Simulation summary

Ag₃P₂S₈ (P-3m1) | r²SCAN+rVV10 | plasma frequency 0.55 eV | RMS Fermi velocity 1.24 ×10⁵ m/s | product of resistivity and mean free path 213 ×10⁻¹⁶ Ω m² | minimum plasma frequency 0.52 eV | Drude plasma energy (maximum over directions) 0.60 eV | resistivity–mean free path product along the best axis 166 ×10⁻¹⁶ Ω m²
Ba5Au4In (P4/mmm) | r2SCAN meta-GGA | plasma frequency 3.84 eV | RMS Fermi velocity 4.81 ×10⁵ m/s | product of resistivity and mean free path 17.8 ×10⁻¹⁶ Ω m² | minimum plasma frequency 3.22 eV | Drude plasma energy (maximum over directions) 4.12 eV | resistivity–mean free path product along the best axis 15.1 ×10⁻¹⁶ Ω m²
SbSn₅Te₄ (I4/m) | r²SCAN+rVV10 | plasma frequency 3.91 eV | RMS Fermi velocity 6.96 ×10⁵ m/s | product of resistivity and mean free path 24.9 ×10⁻¹⁶ Ω m² | minimum plasma frequency 3.65 eV | Drude plasma energy (maximum over directions) 4.39 eV | resistivity–mean free path product along the best axis 19.7 ×10⁻¹⁶ Ω m²
AsAuSb₂ (Pmm2) | r2SCAN meta-GGA | plasma frequency 6.97 eV | RMS Fermi velocity 12.0 ×10⁵ m/s | product of resistivity and mean free path 12.6 ×10⁻¹⁶ Ω m² | minimum plasma frequency 6.27 eV | Drude plasma energy (maximum over directions) 7.63 eV | resistivity–mean free path product along the best axis 11.1 ×10⁻¹⁶ Ω m²
N₄ZnZr₆ (Cmcm) | r2SCAN meta-GGA | plasma frequency 3.15 eV | RMS Fermi velocity 4.01 ×10⁵ m/s | product of resistivity and mean free path 21.9 ×10⁻¹⁶ Ω m² | minimum plasma frequency 2.01 eV | Drude plasma energy (maximum over directions) 3.65 eV | resistivity–mean free path product along the best axis 17.1 ×10⁻¹⁶ Ω m²
BiNTi₄ (Cmcm) | r2SCAN meta-GGA | plasma frequency 1.54 eV | RMS Fermi velocity 2.06 ×10⁵ m/s | product of resistivity and mean free path 46.4 ×10⁻¹⁶ Ω m² | minimum plasma frequency 1.48 eV | Drude plasma energy (maximum over directions) 1.61 eV | resistivity–mean free path product along the best axis 43.1 ×10⁻¹⁶ Ω m²
Ba3Ti2TaO9 (P-3m1) | r²SCAN+U | plasma frequency 1.68 eV | RMS Fermi velocity 3.26 ×10⁵ m/s | product of resistivity and mean free path 59.4 ×10⁻¹⁶ Ω m² | minimum plasma frequency 1.47 eV | Drude plasma energy (maximum over directions) 1.77 eV | resistivity–mean free path product along the best axis 54.5 ×10⁻¹⁶ Ω m²
ScCoGa2 (Pnma) | r2SCAN meta-GGA | plasma frequency 3.33 eV | RMS Fermi velocity 3.34 ×10⁵ m/s | product of resistivity and mean free path 15.6 ×10⁻¹⁶ Ω m² | minimum plasma frequency 1.78 eV | Drude plasma energy (maximum over directions) 4.25 eV | resistivity–mean free path product along the best axis 9.08 ×10⁻¹⁶ Ω m²
CaLa6Zn2 (C2/m) | r2SCAN meta-GGA | plasma frequency 2.55 eV | RMS Fermi velocity 3.02 ×10⁵ m/s | product of resistivity and mean free path 24.7 ×10⁻¹⁶ Ω m² | minimum plasma frequency 2.21 eV | Drude plasma energy (maximum over directions) 2.76 eV | resistivity–mean free path product along the best axis 21.8 ×10⁻¹⁶ Ω m²
HfZrMnCo (F-43m) | r2SCAN meta-GGA | plasma frequency 3.59 eV | RMS Fermi velocity 4.52 ×10⁵ m/s | product of resistivity and mean free path 18.7 ×10⁻¹⁶ Ω m²
ScHf2Cu4Si4 (Immm) | r2SCAN meta-GGA | plasma frequency 3.40 eV | RMS Fermi velocity 4.55 ×10⁵ m/s | product of resistivity and mean free path 20.9 ×10⁻¹⁶ Ω m² | minimum plasma frequency 2.63 eV | Drude plasma energy (maximum over directions) 4.02 eV | resistivity–mean free path product along the best axis 14.0 ×10⁻¹⁶ Ω m²
CsPdSe (C2/m) | r²SCAN+rVV10 | plasma frequency 2.90 eV | RMS Fermi velocity 6.44 ×10⁵ m/s | product of resistivity and mean free path 38.8 ×10⁻¹⁶ Ω m² | minimum plasma frequency 0.19 eV | Drude plasma energy (maximum over directions) 4.84 eV | resistivity–mean free path product along the best axis 14.2 ×10⁻¹⁶ Ω m²
Ga₅Sr₅Zn₂ (C2/m) | r2SCAN meta-GGA | plasma frequency 3.03 eV | RMS Fermi velocity 4.03 ×10⁵ m/s | product of resistivity and mean free path 23.6 ×10⁻¹⁶ Ω m² | minimum plasma frequency 1.99 eV | Drude plasma energy (maximum over directions) 4.32 eV | resistivity–mean free path product along the best axis 12.8 ×10⁻¹⁶ Ω m²
HfMgZr₂ (R-3m) | r2SCAN meta-GGA | plasma frequency 4.13 eV | RMS Fermi velocity 3.79 ×10⁵ m/s | product of resistivity and mean free path 11.4 ×10⁻¹⁶ Ω m² | minimum plasma frequency 2.38 eV | Drude plasma energy (maximum over directions) 4.76 eV | resistivity–mean free path product along the best axis 8.53 ×10⁻¹⁶ Ω m²
Cu₃GeSr₂ (Fmmm) | r2SCAN meta-GGA | plasma frequency 3.31 eV | RMS Fermi velocity 4.65 ×10⁵ m/s | product of resistivity and mean free path 24.0 ×10⁻¹⁶ Ω m² | minimum plasma frequency 1.11 eV | Drude plasma energy (maximum over directions) 4.11 eV | resistivity–mean free path product along the best axis 15.4 ×10⁻¹⁶ Ω m²
Au₃InSb (Cmcm) | r2SCAN meta-GGA | plasma frequency 4.66 eV | RMS Fermi velocity 8.44 ×10⁵ m/s | product of resistivity and mean free path 19.9 ×10⁻¹⁶ Ω m² | minimum plasma frequency 3.37 eV | Drude plasma energy (maximum over directions) 5.58 eV | resistivity–mean free path product along the best axis 14.7 ×10⁻¹⁶ Ω m²
B₂CoRu₅Zr₂ (P4/mbm) | r2SCAN meta-GGA | plasma frequency 3.05 eV | RMS Fermi velocity 3.46 ×10⁵ m/s | product of resistivity and mean free path 19.5 ×10⁻¹⁶ Ω m² | minimum plasma frequency 2.69 eV | Drude plasma energy (maximum over directions) 3.67 eV | resistivity–mean free path product along the best axis 13.3 ×10⁻¹⁶ Ω m²
BiCoSc (F-43m) | r2SCAN meta-GGA | plasma frequency 2.47 eV | RMS Fermi velocity 2.40 ×10⁵ m/s | product of resistivity and mean free path 21.0 ×10⁻¹⁶ Ω m²
Ni5GaB2 (Immm) | r2SCAN meta-GGA | plasma frequency 4.11 eV | RMS Fermi velocity 3.94 ×10⁵ m/s | product of resistivity and mean free path 12.7 ×10⁻¹⁶ Ω m² | minimum plasma frequency 3.19 eV | Drude plasma energy (maximum over directions) 4.91 eV | resistivity–mean free path product along the best axis 9.99 ×10⁻¹⁶ Ω m²
CoN₂Se₂ (C2/m) | r²SCAN+rVV10 | plasma frequency 2.02 eV | RMS Fermi velocity 2.72 ×10⁵ m/s | product of resistivity and mean free path 33.9 ×10⁻¹⁶ Ω m² | minimum plasma frequency 0.14 eV | Drude plasma energy (maximum over directions) 2.48 eV | resistivity–mean free path product along the best axis 22.6 ×10⁻¹⁶ Ω m²
FeMo₂Nb₃ (Cmmm) | r2SCAN meta-GGA | plasma frequency 5.20 eV | RMS Fermi velocity 5.22 ×10⁵ m/s | product of resistivity and mean free path 10.6 ×10⁻¹⁶ Ω m² | minimum plasma frequency 4.81 eV | Drude plasma energy (maximum over directions) 5.65 eV | resistivity–mean free path product along the best axis 9.62 ×10⁻¹⁶ Ω m²
Al₃Pd₂Sr (Cmcm) | r2SCAN meta-GGA | plasma frequency 3.89 eV | RMS Fermi velocity 5.17 ×10⁵ m/s | product of resistivity and mean free path 18.6 ×10⁻¹⁶ Ω m² | minimum plasma frequency 3.84 eV | Drude plasma energy (maximum over directions) 3.95 eV | resistivity–mean free path product along the best axis 16.4 ×10⁻¹⁶ Ω m²
Bi2Cu2InO4S2 (I4/mmm) | r²SCAN+rVV10 | plasma frequency 1.72 eV | RMS Fermi velocity 2.78 ×10⁵ m/s | product of resistivity and mean free path 47.5 ×10⁻¹⁶ Ω m² | minimum plasma frequency 0.31 eV | Drude plasma energy (maximum over directions) 2.10 eV | resistivity–mean free path product along the best axis 32.2 ×10⁻¹⁶ Ω m²
Fe₂Ir₅Mn (Pbam) | r2SCAN meta-GGA | plasma frequency 3.05 eV | RMS Fermi velocity 2.68 ×10⁵ m/s | product of resistivity and mean free path 15.7 ×10⁻¹⁶ Ω m² | minimum plasma frequency 2.08 eV | Drude plasma energy (maximum over directions) 3.51 eV | resistivity–mean free path product along the best axis 12.6 ×10⁻¹⁶ Ω m²